DFT results

crystal & symmetry & theory & result \\
\hline
ordered In$_{0.25}$Ga$_{0.75}$P & P3m1, No. 156 & DFT (r2SCAN) & unit-cell volume (8 atoms) 172.7 Å³ \\
Hg$_4$Sr$_3$ZnO$_8$ & R$\bar{3}$m, No. 166 & DFT (r2SCAN) & unit-cell volume (hexagonal axes, Z = 3) 877.7 Å³ \\
YH$_3$ & Fm$\bar{3}$m, No. 225 & DFT (r2SCAN) & unit-cell volume 137.1 Å³; number of formula units Z 4; volume per atom 8.570 Å³ \\
CoPt$_5$As & P4/mmm, No. 123 & DFT (r2SCAN) & unit-cell volume (7 atoms) 109.0 Å³ \\
Y3In5S12 & P2/c & DFT (r2SCAN) & unit-cell volume (Z = 4) 2197 Å³; volume per atom 27.46 Å³ \\
Ti$_2$AuNiAl$_2$ & P$\bar{6}$m2, No. 187 & PET-OMat-S (machine-learned potential) & unit-cell volume (Z = 1) 91.70 Å³ \\
Fr$_2$TlRhF$_6$ & Fm$\bar{3}$m, No. 225 & DFT (r2SCAN) & unit-cell volume 806.0 Å³; number of atoms in the cell 40; volume per atom 20.15 Å³ \\
Pb$_2$SnHg$_2$Te$_5$ & R3m, No. 160 & DFT (PBEsol) & unit-cell volume (hexagonal axes) 908.3 Å³; number of formula units Z 3 \\